[PET-OMat-S (machine-learned potential)] Au2Sn3Pb (P42/mcm, tetragonal): volume = 27.0 Å3/atom